First-principles data

VHfTaO6 (P42nm, no. 102) by HSE06 → net magnetic moment μ 0.22 μB per atom
Ni3CrTe4 (P-43m, no. 215) by r2SCAN → net magnetic moment μ 0.00 μB per atom
V2Co9Ga (P4/mmm) by r2SCAN → net magnetic moment μ 0.67 μB per atom
Ba2NiGa (R3m, no. 160) by r²SCAN+rVV10 → net magnetic moment μ 0.00 μB per atom
ScZrVNi3 (R3m) by r2SCAN → net magnetic moment μ 0.25 μB per atom
AgPdF4 (P21/c, no. 14) by r2SCAN → net magnetic moment μ 0.00 μB per atom
Ni2Au (P-1, no. 2) by r2SCAN (remark: the magnetic order is undecided) → net magnetic moment μ 0.51 μB per atom
CuGeC (C2, no. 5) by r2SCAN → net magnetic moment μ 0.00 μB per atom
LaCoPtSi2 (P4/nmm, no. 129) by PBEsol+SOC → net magnetic moment μ 0.10 μB per atom
GaVO3 (Pnma, no. 62) by r²SCAN+U → net magnetic moment μ 0.40 μB per atom
FeNi2Au (Cmcm) by r2SCAN (remark: the magnetic order is undecided) → net magnetic moment μ 1.12 μB per atom
Mn2RhTe6 (C2/m, no. 12) by r²SCAN+rVV10 (remark: the magnetic order is undecided) → net magnetic moment μ 0.00 μB per atom
RePd5Ge (P4/mmm, no. 123), at the lattice parameters of RePd5Si by r2SCAN → net magnetic moment μ 0.45 μB per atom
Cs2MoCl6 (cesium hexachloromolybdate(IV)) (Fm-3m, no. 225) by r²SCAN+U+rVV10 (remark: the magnetic order is undecided) → net magnetic moment μ 0.22 μB per atom
Ge2SiO6 (C2, no. 5) by HSE06 → net magnetic moment μ 0.00 μB per atom
NaPb2CrCl8 (P2/m, no. 10) by r²SCAN+U+rVV10 → net magnetic moment μ 0.00 μB per atom
CeCd11 (Pm-3m, no. 221) by r2SCAN → net magnetic moment μ 0.09 μB per atom
NiPu2O8 (C2/m, no. 12) by r²SCAN+U → net magnetic moment μ 0.00 μB per atom
Ra2EuMoO6 (Fm-3m, no. 225) by r2SCAN → net magnetic moment μ 0.70 μB per atom
Y4MgAl2 (R-3m, no. 166) by r2SCAN → net magnetic moment μ 0.00 μB per atom
Mn3Pb (Fm-3m) by PBEsol+SOC (remark: not the ground state) → net magnetic moment μ 2.69 μB per atom
Pd2CuSn (P4/mmm, no. 123) by r2SCAN → net magnetic moment μ 0.00 μB per atom
Ta2MnFe3 (R-3m, no. 166) by r2SCAN → net magnetic moment μ 1.26 μB per atom
Ta5NbC6 (C2/m, no. 12) by r2SCAN → net magnetic moment μ 0.00 μB per atom
TiTa5Mo4 (P4/mmm, no. 123) by r2SCAN → net magnetic moment μ 0.00 μB per atom
Lu2Cr7N9 (C2/m, no. 12) by HSE06 → net magnetic moment μ 0.00 μB per atom
Zr2Mn4P3 (P-62m, no. 189) by r2SCAN → net magnetic moment μ 0.00 μB per atom
Y3Sc4 (Immm) by r2SCAN → net magnetic moment μ 0.00 μB per atom
Rb3CdMn2Cl9 (P-3m1, no. 164) by r²SCAN+U+rVV10 → net magnetic moment μ 0.00 μB per atom
Li2Zn6Al15TaO32 (R-3m, no. 166) by r2SCAN → net magnetic moment μ 0.00 μB per atom
Li2CuSi (F-43m) by r2SCAN → net magnetic moment μ 0.00 μB per atom
MnNi4Pd (F-43m) by r2SCAN → net magnetic moment μ 1.10 μB per atom